Computed values

SrAg₂O₄ (I4₁/a, no. 88) by r2SCAN + spin-orbit coupling (remark: The undoped crystal's own electrons and holes change the coefficient by 10 μV/K or more up to 10¹⁹ per cm³ at 900 K, and the second set's often at heavier doping and lower temperature too. Those values hang on the gap, and on giving electrons and holes the same relaxation time. r2SCAN usually makes a gap too narrow. HSE06 gives these bands a gap of 2.47 eV; The holes are so heavy that they may hop rather than move in bands, which the calculation assumes) => thermoelectric power of the undoped crystal at 900 K with density-of-states scattering -649 μV/K